MgCdZn2Se4 (I-42m), interstitial Fe
functional: r2SCAN+rVV10
remark: may include the filling of a band
binding energy for single-Fe insertion: -3.23 eV